crystal  space group  system  method  remark  result
Li2MnVSe4  P2/m  -  r²SCAN  -  worst-axis ρ_0λ 63.8 ×10⁻¹⁶ Ω m²; current spin polarisation P 100 %
Ba8In2Mg  Immm  -  r²SCAN  -  Ba 5d PDOS at E_F (states/eV/Ba atom) 0.60; In 5s PDOS at E_F (states/eV/In atom) 0.015; In 5p PDOS at E_F (states/eV/In atom) 0.40
BaRhAuSb2  P4/nmm  -  r²SCAN+rVV10  -  N(E_F) including spin-orbit coupling 0.40 per eV per atom
AgInMg2S4  I-42m  Ce-on-Ag substitution  r²SCAN with HSE06 band edges  further charges may be stable  zero-phonon line energy E_ZPL for capture of a hole by the defect with charge +1 2.18 eV; E_rel (h⁺ capture at q = +1) 0.24 eV; average vibrational quantum for hole capture by a center of charge +1 34 meV; HR factor S, lower limit (h⁺ capture, charge state +1) 7.0; classical hole capture barrier from the configuration coordinate diagram (initial charge +1) 3.95 eV; PL peak position for radiative hole capture by the +1 charge state 1.94 eV
Mo2Se3Te  P-6m2  -  r²SCAN+rVV10  -  ratio of bulk modulus to shear modulus 1.42; longitudinal acoustic velocity 3.62 km/s; transverse acoustic velocity 2.18 km/s; v_m 2.41 km/s; Debye temperature T_D 257 K; minimal lattice thermal conductivity (k_min) 0.57 W/m·K
AlF6K3  Fm-3m  -  HSE  -  calculated band-gap energy 8.84 eV
C2Hf2Zr  R-3m  -  r²SCAN  -  calculated band gap in the presence of spin-orbit coupling 0.00 eV
SSeTa4  P4mm  -  r²SCAN+rVV10  -  L* (CIELAB colour) 75; a* value 5; CIE b* 5; C*_ab 7